{"compound": "WRu3", "space_group": "#221", "method": "DFT-HSE06", "unit cell volume (Z = 1) [Å³]": 55.39}